Crystal	Symmetry	Case	Functional	Electron work function [eV]
Y2ZnAl	Fm-3m	(110) surface, 12.6 Å film	r²SCAN	3.70
NaAlGe	P4/nmm	(100) surface, ending in half a plane of NaAlGe over NaAlGe	r²SCAN	3.22
CuAgZn2	P4/mmm	(001) facet, top layer Ag, then Zn	r²SCAN	4.26
Ca5Zn4Ge	-	slab model of the (110) surface, thickness ≈ 10 Å, indices referred to the ordered cell, Mg substituted for the outermost Ca	HSE	3.64
Sc5As4Se	Immm	(001) surface, ending in half a plane of ScSe over As	r²SCAN	3.12
FeNiSbAs	P2_1/m	(001) facet	r²SCAN	4.75
TiRuO4	Cmmm	(100) facet	r²SCAN	5.73
Ca4Pt3Au	P4/mmm	(100) facet, top layer Ca2Pt2, then Ca2PtAu	r²SCAN	2.94
MnZnGe	Cmcm	(001) facet	r²SCAN	4.22
ScCo3Si2	P6/mmm	(10-10) facet, top layer Si, then 2 Co	r²SCAN	4.73
HfNi7As2	I4/mmm	(100) facet, t_film = 7.4 Å	GGA-PBEsol	4.50
Gd5Fe2B6	R-3m	(01-12) facet, top layer a half layer of Fe, then 2 B	r²SCAN	3.26